Formula & Space group & System & Method & Remark & Result \\
\hline
monoclinic CuGaTeSe & Cc & point defect Fe_Cu, defect formation energy minimized over growth conditions & r2SCAN+rVV10 with HSE06 band edges & - & ΔEf(q = +1) with the Fermi energy at the VBM 0.07 eV; ΔEf(q = 0) with the Fermi energy at the VBM 0.68 eV; ΔEf(q = -1) with the Fermi energy at the VBM 2.71 eV \\
hexagonal Bi2Si3O9 & P6_3/m & point defect N_O, 12i site, fractional coordinates 0.08, 0.66, 0.61, growth regime where this defect forms most readily & r2SCAN with HSE06 band edges & - & ΔEf(q = +1) with the Fermi energy at the VBM 2.77 eV; ΔEf(q = 0) with the Fermi energy at the VBM 3.54 eV; ΔEf(q = -1) with the Fermi energy at the VBM 5.46 eV \\
a-HfSiO4/crystalline Sc interface & - & - & r2SCAN with HSE06 band edges & a learned potential made the glass; doubtful & hole Schottky barrier 5.151 eV \\
MgYPt4 & F-43m & on the lattice of MgYNi4 & r²SCAN & - & min. optical phonon freq. at Γ (imag. as negative) -75.02 cm-1 \\
tetragonal LaAuO & P4/nmm & (0 0 1) face & r²SCAN & - & E_vac − E_VBM 5.20 eV \\
Fm-3m MgO(100) on Pa-3 MgSe2(100) & - & - & r2SCAN+rVV10 & - & work of separation (WoS) 0.375 J/m^2; shortest interatomic distance across the interface 2.89 angstrom; interface dipole potential -0.212 eV \\
rhombohedral Nb6Fe7 & R-3m & - & GGA-PBEsol & - & rigidity modulus 93 GPa; Young's modulus E 244 GPa \\
NiAl(110)/rhombohedral GeTe(11-20) & - & - & r2SCAN+rVV10 & - & shortest interatomic distance across the interface 2.35 angstrom; interface dipole potential 0.283 eV \\
orthorhombic LaSnSbO6 & Pna2_1 & - & r2SCAN+rVV10 & - & ΔEf -2.41 eV per atom \\
K3NpO4(O2) & P21/c & - & r²SCAN & - & principal component of the electric field gradient at the neptunium site 65.9 ×10²¹ V/m²; η of the EFG at Np 0.86 \\
monoclinic V6MoGe2 & C2/m & - & r²SCAN & - & ΔEf -0.26 eV per atom \\
Zr3Te8O22 & P-1 & - & r²SCAN & - & mass density 5.11 g/cm3; E_compound − E_competing phases 93 meV per atom; cohesive energy per atom 4.68 eV per atom \\